Calculated properties

r2SCAN+SOC predicts that HZO (P-4m2, No. 115) has a conventional cell volume (6 atoms) of 67.15 Å³.